Formula	Symmetry	Case	Theory	Surface ionisation energy [eV]
IrLaO3	Pnma	(010)-oriented surface, top layer a half layer of Ir, then O, from the bulk band edges	HSE06	5.8
AgC3N3Rb2S3	P21/c	(001)-oriented surface, top layer S, then Ag, from the bulk band edges	HSE06	6.0